1. Ac4Cu3IrO12 in P2/m: DFT-r2SCAN volume per atom 12.7 A^3/atom
2. rock-salt HfN in Fm-3m, +1% uniaxial strain along [001]: DFT-r2SCAN min. optical phonon freq. at Γ (imag. as negative) 464.2 cm^-1
3. ferroelectric lithium niobate: DFT-PBEsol (remark: doubtful) CBM effective mass 1.34 m₀
4. Ru2RhAg in P3m1: DFT-PBEsol Debye temperature from elastic constants 405.1 K
5. nickel monophosphide in Pbca: DFT-r2SCAN ρ 5.96 g/cm3, energy relative to the most stable decomposition products 17 meV atom⁻¹, cohesion energy 4.49 eV/atom, DOS at the Fermi level 0.29 per eV per atom
6. Ti2AlC MAX phase in P6_3/mmc, biaxially strained by +3% in the (0001) plane: DFT-r2SCAN volume per atom 14.5 A^3/atom
7. KNi2AsO6 in P312: r2SCAN+U ρ 4.08 g/cm3, energy relative to the most stable decomposition products 53 meV atom⁻¹
8. Au2ZrCl6(001) slab in I4/m: r2SCAN+rVV10 surface formation energy 0.11 J m⁻²
9. magnesium selenide in P6_3/mmc: DD-RSH-CAM with spin-orbit coupling calculated Eg 3.61 eV [experiment: MgSe (zincblende, F-43m): band gap = 4.0 eV]
10. mercuric fluoride in P-3m1: r2SCAN+D4 ρ 9.10 g/cm3, energy relative to the most stable decomposition products 97 meV atom⁻¹
11. ScMn2Co3 in R3m: DFT-r2SCAN ρ 6.77 g/cm3, cohesion energy 4.32 eV/atom, DOS at the Fermi level 0.29 per eV per atom
12. NaZnAs in P4/nmm: DFT-PBEsol calculated Eg (direct) 0.411 eV
13. ZB indium phosphide: GW (G₀W₀@PBE) calculated Eg 1.28 eV [experiment: band gap = 1.34 eV (zinc blende, 300 K)]
14. ZrSiP in Pnma: DFT-PBEsol volume per atom 16.4 A^3/atom
15. Ta2Ag in P-3m1: EAM (force field) (remark: doubtful: it relaxed to a cell whose proportions differ from the given one's by over 8%) min. optical phonon freq. at Γ (imag. as negative) 78.50 cm^-1
16. IrSiAs in Pmn2_1: DFT-r2SCAN volume per atom 16.3 A^3/atom